Calculated properties

Formula, Theory, Shortest distance across [Å], Interface dipole [eV]
Cmcm ZrSi(001) on Cmc21 Si2N2O(110), r2SCAN+rVV10, 1.98, -0.99
trigonal La2O3 (01-11) covered by LiZn (111), r2SCAN+rVV10, 1.81, 0.92